Computed values

We ran r²SCAN on LaMgAg₂Al₂ (P3̄m1, No. 164) and found that its average volume of lanthanum atoms by Bader partitioning is 25.1 Å3, its average volume of magnesium atoms by Bader partitioning is 6.3 Å3, its average volume of silver atoms by Bader partitioning is 30.7 Å3 and its average volume of aluminum atoms by Bader partitioning is 18.4 Å3.
We ran r²SCAN on Y₃MgN (Pm3̄m, No. 221) and found that its average volume of yttrium atoms by Bader partitioning is 21.3 Å3, its average volume of magnesium atoms by Bader partitioning is 35.3 Å3 and its average volume of nitrogen atoms by Bader partitioning is 16.9 Å3.
We ran r2SCAN+rVV10 on MnIn₄SnSe₈ (R3m, No. 160) and found that its average volume of manganese atoms by Bader partitioning is 12.4 Å3, its average volume of indium atoms by Bader partitioning is 18.2 Å3, its average volume of tin atoms by Bader partitioning is 23.1 Å3 and its average volume of selenium atoms by Bader partitioning is 31.8 Å3.
When manganese disulphide (Fd3̄m, No. 227) is calculated with r²SCAN, the average volume of manganese atoms by Bader partitioning is 9.0 Å3 and the average volume of sulfur atoms by Bader partitioning is 23.4 Å3.
When Ag₂CoF₆ (P4₂/mnm, No. 136) is calculated with r2SCAN+U, the average volume of silver atoms by Bader partitioning is 17.1 Å3, the average volume of cobalt atoms by Bader partitioning is 7.4 Å3 and the average volume of fluorine atoms by Bader partitioning is 13.9 Å3.
When Sc2ZrNi4Ge2Si2 (Immm) is calculated with r²SCAN, the average volume of scandium atoms by Bader partitioning is 10.2 Å3, the average volume of zirconium atoms by Bader partitioning is 14.4 Å3, the average volume of nickel atoms by Bader partitioning is 13.5 Å3, the average volume of germanium atoms by Bader partitioning is 20.5 Å3 and the average volume of silicon atoms by Bader partitioning is 14.3 Å3.
We ran r²SCAN on BaMg₂Si₂ (I4/mmm, No. 139) and found that its average volume of barium atoms by Bader partitioning is 27.4 Å3, its average volume of magnesium atoms by Bader partitioning is 7.5 Å3 and its average volume of silicon atoms by Bader partitioning is 38.5 Å3.
We ran r²SCAN on MgIrB (P6̄m2, No. 187) and found that its average volume of magnesium atoms by Bader partitioning is 5.9 Å3, its average volume of iridium atoms by Bader partitioning is 27.6 Å3 and its average volume of boron atoms by Bader partitioning is 9.1 Å3.
When MnV₃O₈ (C2, No. 5) is calculated with r2SCAN+U, the average volume of manganese atoms by Bader partitioning is 12.9 Å3, the average volume of vanadium atoms by Bader partitioning is 8.1 Å3 and the average volume of oxygen atoms by Bader partitioning is 19.4 Å3.
When Sc₃Te₄ (C2/m, No. 12) is calculated with r2SCAN+rVV10, the average volume of scandium atoms by Bader partitioning is 12.0 Å3 and the average volume of tellurium atoms by Bader partitioning is 40.9 Å3.
We ran r²SCAN on V₂W (Fd3̄m, No. 227) and found that its average volume of vanadium atoms by Bader partitioning is 11.3 Å3 and its average volume of tungsten atoms by Bader partitioning is 19.6 Å3.
We ran r2SCAN+rVV10 on C₂H₂Cl₂N₂PbS₂ (P2₁2₁2₁, No. 19) and found that its average volume of lead atoms by Bader partitioning is 22.6 Å3, its average volume of carbon atoms by Bader partitioning is 9.8 Å3, its average volume of nitrogen atoms by Bader partitioning is 14.3 Å3, its average volume of hydrogen atoms by Bader partitioning is 3.9 Å3, its average volume of sulfur atoms by Bader partitioning is 24.5 Å3 and its average volume of chlorine atoms by Bader partitioning is 29.2 Å3.
When Rb₂RhO₄ (C2/m, No. 12) is calculated with r²SCAN, the average volume of rubidium atoms by Bader partitioning is 25.8 Å3, the average volume of rhodium atoms by Bader partitioning is 14.2 Å3 and the average volume of oxygen atoms by Bader partitioning is 18.4 Å3.
We ran r²SCAN on CePd₅Al₂ (I4/mmm, No. 139) and found that its average volume of cerium atoms by Bader partitioning is 17.9 Å3, its average volume of palladium atoms by Bader partitioning is 20.0 Å3 and its average volume of aluminum atoms by Bader partitioning is 6.0 Å3.
We ran r²SCAN on Sr₂Au₄Ga₃Bi (P4̄m2, No. 115) and found that its average volume of strontium atoms by Bader partitioning is 19.5 Å3, its average volume of gold atoms by Bader partitioning is 27.7 Å3, its average volume of gallium atoms by Bader partitioning is 17.7 Å3 and its average volume of bismuth atoms by Bader partitioning is 28.0 Å3.
We ran r²SCAN on Zr₂NiRh (Amm2, No. 38) and found that its average volume of zirconium atoms by Bader partitioning is 14.3 Å3, its average volume of nickel atoms by Bader partitioning is 18.6 Å3 and its average volume of rhodium atoms by Bader partitioning is 22.4 Å3.